{"compound": "rhombohedral ZnAlAsTe", "space_group": "R3m", "method": "HSE06 hybrid DFT", "volume of the conventional unit cell (hexagonal axes) [Å³]": 307.8, "number of formula units Z": 3}
{"compound": "rhombohedral In4GaSb2As3", "space_group": "R3m", "method": "PET-MAD-S 1.6 (machine-learned potential)", "volume of the conventional unit cell (hexagonal axes) [Å³]": 895.8, "number of formula units Z": 3, "volume per atom [Å³]": 29.86}
{"compound": "monoclinic Sn3GeS4Se4", "space_group": "Pm", "method": "rVV10", "unit-cell volume [Å³]": 294.4, "number of formula units Z": 1}
{"compound": "orthorhombic ordered Si0.5Ge0.5", "space_group": "Pmma", "method": "DFT (PBEsol)", "unit cell volume (4 atoms) [Å³]": 85.77, "volume per atom [Å³]": 21.44}
{"compound": "triclinic CsHP2O6", "space_group": "P1", "method": "r2SCAN meta-GGA", "conventional cell volume [Å³]": 168.0, "number of formula units Z": 1}
{"compound": "hexagonal Sc6FeSe2", "space_group": "P-62m", "method": "r2SCAN meta-GGA", "volume of the conventional unit cell [Å³]": 175.5, "number of atoms in the cell": 9}
{"compound": "tetragonal B7N4As3", "space_group": "I-4m2", "method": "SCAN+rVV10", "unit cell volume (Z = 2) [Å³]": 247.2, "volume per atom [Å³]": 8.829}
{"compound": "monoclinic InGa3S4Te2", "space_group": "Cm", "method": "optPBE-vdW", "unit-cell volume [Å³]": 564.3, "number of formula units Z": 2}
{"compound": "tetragonal FeCo2Ni9", "space_group": "P4/mmm", "method": "SevenNet-0 (machine-learned potential)", "unit cell volume [Å³]": 131.3, "number of formula units Z": 1}
{"compound": "orthorhombic MgSeO3", "space_group": "Pnma", "method": "r2SCAN+rVV10", "unit cell volume (Z = 4) [Å³]": 224.4}
{"compound": "Pd3NiGe2Si2", "space_group": "Pm", "method": "TPSS", "unit-cell volume (Z = 1) [Å³]": 118.1}
{"compound": "monoclinic B5N2Sb2As", "space_group": "Cm", "method": "HSE06 hybrid DFT", "cell volume [Å³]": 230.9, "number of formula units Z": 2}